Simulation summary

| Formula | Space group | Method | Conventional cell volume (Z = 4) [Å³] | Volume per atom [Å³] |
|---|---|---|---|---|
| Zr<sub>31</sub>CdGa<sub>16</sub> | Fmm2 | r2SCAN | 3905 | 20.34 |